Simulation summary

compound; symmetry; theory; magnetic moment [μB/formula unit]
trigonal Ca-Cu-In compound Ca2CuIn3; P3m1; DFT (r2SCAN); 0.00
Na2MgGeTe4; I-42m; DFT (r2SCAN); 0.00